We ran r²SCAN on Y3MgCu2AgIn2 in Amm2 and found that its minimum magnesium–silver bond distance d_min is 2.74 Å, its minimum copper–indium bond distance d_min is 2.81 Å and its minimum yttrium–copper bond distance d_min is 3.02 Å.
When LaZnSi in P63/mmc is calculated with HISS, the lowest Γ-point phonon frequency excluding acoustic modes (imaginary reported as negative) is 108.8 cm^-1.
We ran r²SCAN on Pr3Si6N11 in P4bm and found that its single-axis rms displacement u_rms (Pr, 298 K) is 0.064 Å, its single-axis rms displacement u_rms (Si, 298 K) is 0.053 Å and its single-axis rms displacement u_rms (N, 298 K) is 0.068 Å.
When NbNi3 in R-3m is calculated with SevenNet-l3i5 (machine-learned potential), the G_VRH is 43.41 GPa, the VRH Young's modulus is 121.9 GPa, the energy relative to the I4/mmm phase is 44.10 meV per atom, the VRH Poisson's ratio is 0.404, the longitudinal sound speed in the polycrystalline material is 5.465 km/s and the aggregate shear-wave velocity VS is 2.194 km/s.
We ran HSE06+SOC on bismuth disulfide in C2/m and found that its equilibrium electron-hole pair density of the undoped crystal at 900 K is 3.7e+16 cm^-3.
When Ga5Bi in Cmmm is calculated with r²SCAN, the wavelength at the reflectance minimum is 520 nm and the dip reflectance is 77 %.
We ran r2SCAN+U on CsCuNiF5 in Imma and found that its spontaneous magnetization is 0.094 T.
We ran r2SCAN shifted to the HSE06 gap on calcium hexafluoroplatinate in R-3 and found that its direct optical absorption onset E_onset at 1 μm⁻¹ is 5.04 eV, its computed E_onset − Eg is 0.08 eV, its direct optical absorption onset E_onset at 10 μm⁻¹ is 7.45 eV, its α at 589 nm (direct transitions only) is 0.00 per μm and its ideal solar cell efficiency for a 0.5 μm thick absorber with direct absorption only is 0.0 %.